First-principles data

When Ba2Au6InGa (space group C2/m) is calculated with r2SCAN, the unit-cell volume is 520.0 Å³ and the number of formula units Z is 2.